First-principles data

Calculations on MoV₅W₆ (No. 71) with r²SCAN yield an energy above hull of 12 meV/atom, a cohesive energy of 6.49 eV/atom, a states at Fermi level of 0.57 per eV per atom, an unenhanced Sommerfeld coefficient of 16.2 mJ/(mol K²), a density of 13.74 g/cm³ and a formation energy with spin-orbit coupling of -0.078 eV/atom.

With r²SCAN, we obtain for Be₉Ta₂Ti (No. 166) an energy above hull of 14 meV/atom, a cohesive energy of 4.81 eV/atom, a states at Fermi level of 0.32 per eV per atom, an unenhanced Sommerfeld coefficient of 9.1 mJ/(mol K²), a density of 6.51 g/cm³ and a formation energy with spin-orbit coupling of -0.243 eV/atom.

With r²SCAN, we obtain for Mg3TaIr4 (P4/mmm) an energy above hull of 0.0 meV/atom, a cohesive energy of 5.82 eV/atom, a states at Fermi level of 0.22 per eV per atom, an unenhanced Sommerfeld coefficient of 4.08 mJ/(mol K²), a density of 14.16 g/cm³ and a formation energy with spin-orbit coupling of -0.602 eV/atom.

With r²SCAN, we obtain for As₄FeLa₂Pd₃ (No. 115) an energy above hull of 47 meV/atom, a cohesive energy of 4.54 eV/atom, a states at Fermi level of 0.49 per eV per atom, an unenhanced Sommerfeld coefficient of 11.6 mJ/(mol K²) and a density of 8.13 g/cm³.

With r²SCAN, we obtain for Al₄Ba₂CuGa₃ (No. 115) an energy above hull of 61 meV/atom, a cohesive energy of 3.44 eV/atom, a states at Fermi level of 0.34 per eV per atom, an unenhanced Sommerfeld coefficient of 8.1 mJ/(mol K²) and a density of 4.92 g/cm³.

Calculations on Al₃AuSc₃Si₂ (No. 189) with r²SCAN yield an energy above hull of 0.0 meV/atom, a cohesive energy of 4.67 eV/atom, a states at Fermi level of 0.55 per eV per atom, an unenhanced Sommerfeld coefficient of 11.70 mJ/(mol K²), a density of 4.97 g/cm³ and a formation energy with spin-orbit coupling of -0.730 eV/atom.

Calculations on BiLa₄SSe₂ (No. 74) with r²SCAN+rVV10 yield an energy above hull of 54 meV/atom, a cohesive energy of 5.52 eV/atom, a states at Fermi level of 0.51 per eV per atom, an unenhanced Sommerfeld coefficient of 9.68 mJ/(mol K²), a density of 6.72 g/cm³ and a formation energy with spin-orbit coupling of -2.024 eV/atom.

With r²SCAN+U, we obtain for O₁₁PuTa₄ (No. 182) an energy above hull of 9 meV/atom, a states at Fermi level of 0.27 per eV per atom, an unenhanced Sommerfeld coefficient of 10.4 mJ/(mol K²), a density of 9.08 g/cm³ and a states at Fermi level with spin-orbit coupling of 0.29 per eV per atom.